- Sn₂NbMn (space group P2₁): PBE (remark: another spin order may be lower) total spin moment 2.68 μB/formula unit
- ThCuNSe (space group P4/nmm): r²SCAN total magnetic moment per formula unit 0.00 μB
- VAsSiO (space group Pmma): LDA (remark: another spin order may be lower) net moment per formula unit 1.24 μB
- Au₃Ho₂ (space group I4/mmm): r²SCAN (remark: 4f moments left out) net magnetic moment 0.00 μB/formula unit